a (103)-oriented tetragonal ZrAg₂ surface [I4/mmm] was studied in r2SCAN, where its surface energy σ equals 1.48 J m⁻². Within r2SCAN, a (021)-oriented orthorhombic SrCa₂Ag surface [Cmcm] is found to have a surface energy σ of 0.52 J m⁻².